First-principles data

- fcc cobalt metal: EAM (force field) energy relative to the Pm-3n structure -157.8 meV/atom